| formula | space group | case | method | volume [Å³ per atom] |
|---|---|---|---|---|
| AlAgSiTe₄ | I4̄, No. 82 | +1.6% [001] uniaxial strain | DFT-PBEsol | 29.7 |
| Ca4Rh7Sb6 | Im-3m | - | DFT (r2SCAN) | 19.7 |